According to r2SCAN, SnNi2S3 (#164) (remark: doubtful) has a volume of the unit cell of 208.9 Å³, a number of atoms in the cell of 12 and a volume per atom of 17.41 Å³.